Gd1 S2 Tl1 in R-3m was studied in r2SCAN+rVV10, where its ρ equals 6.72 g/cm3, its formation energy with respect to competing phases equals -25 meV atom⁻¹ and its E_coh per atom equals 4.89 eV per atom.
Mo1 O4 Sc1 in C2/m was studied in r2SCAN, of the electrons alone, at long wavelengths, where its refraction index equals 2.544 and its birefringence magnitude equals 0.651.
Cu4SiS4 in Pa-3 was studied in DFT-r2SCAN (remark: without LO-TO splitting), where its highest-frequency Γ mode without LO–TO splitting equals 506 cm^-1.
Within PBEsol's harmonic phonons, and in part a learned potential's expansion of a structure that it relaxed and DFT didn't, Cd1 Te1 is found to have a zero-point vibrational correction to E_g of -32 meV, a change in the energy gap at 300 K from its clamped-nuclei value of -83 meV and a bandgap temperature coefficient dE_g/dT at 300 K of -0.225 meV/K.
Within PBE0, GeSiH2Cl6 in Pmn21 is found to have a net magnetization of 0.00 μB per atom.
Within DFT-r2SCAN, CuBS2 in I-42d is found to have a ρ of 4.09 g/cm3 and an E_coh per atom of 4.44 eV per atom.
Within r2SCAN+rVV10, Bi25O24Cl27 in Pm is found to have a ρ of 7.31 g/cm3, a formation energy with respect to competing phases of 7 meV atom⁻¹ and an E_coh per atom of 3.69 eV per atom.
Ga1 Mn2 in P4/nmm was studied in DFT-r2SCAN, where its formation enthalpy equals -0.10 eV per atom.